Computed values

Calculations on In2Al2AsP3 in P3m1, No. 156 with DFT-r2SCAN yield a unit cell volume of 189.0 Å³, a number of formula units Z of 1 and a volume per atom of 23.63 Å³.
Calculations on BAlP2 in R3m, No. 160 with rev-vdW-DF2 yield a volume of the conventional unit cell (hexagonal axes) of 193.7 Å³ and a number of atoms in the cell of 12.
With DFT-PBEsol, we obtain for MnCdZnO3 in P-3m1, No. 164 (remark: not the ground state) a unit-cell volume of 132.8 Å³ and a number of formula units Z of 2.
Calculations on Ru2CuAl6 in P-3m1 with rVV10 yield a volume of the conventional unit cell (Z = 1) of 152.7 Å³.
With GAM, we obtain for Mg4La4Zn3CdIn4 in P-43m, No. 215 a cell volume of 415.0 Å³, a number of formula units Z of 1 and a volume per atom of 25.94 Å³.
Calculations on CuInSn2O6 in R3, No. 146 with vdW-DF-cx yield a unit cell volume (hexagonal axes, Z = 3) of 379.8 Å³.
Calculations on TiSnZrS3Se3 in R3, No. 146 with SevenNet-l3i5+D3(BJ) (machine-learned potential) yield a cell volume V (hexagonal axes, Z = 3) of 605.7 Å³ and a volume per atom of 22.43 Å³.
Calculations on AgCu3F9 in P21 with r2SCAN+U yield a unit cell volume of 311.7 Å³, a number of atoms in the cell of 26 and a volume per atom of 11.99 Å³.
With rVV10, we obtain for Y3CoAl3Si2 in P-62m a unit cell volume of 170.8 Å³ and a number of formula units Z of 1.
With r2SCAN+rVV10, we obtain for MgCoTe3 in P-3 a conventional cell volume (Z = 12) of 1619 Å³.
Calculations on RbNbO3 in R3m, No. 160 with DFT-r2SCAN yield a volume of the unit cell (hexagonal axes) of 205.8 Å³ and a number of formula units Z of 3.
Calculations on PtAu2 in Cmcm, No. 63 with DFT-PBE yield a volume of the conventional unit cell of 204.7 Å³ and a number of formula units Z of 4.
Calculations on InAl3As3Sb in P3m1 with BEEF-vdW yield a volume of the unit cell of 215.3 Å³ and a number of atoms in the cell of 8.
With DFT-r2SCAN, we obtain for CsCl-type HfCo (remark: not the ground state) a conventional cell volume (Z = 1) of 31.61 Å³ and a volume per atom of 15.81 Å³.
Calculations on BaHfH6 in C2/m, No. 12 with DFT (LDA) yield a unit cell volume of 144.7 Å³ and a number of atoms in the cell of 16.
Calculations on InCu7O4 in P2/m with MACE-MPA-0 (machine-learned potential) yield a volume of the unit cell (Z = 1) of 170.9 Å³ and a volume per atom of 14.24 Å³.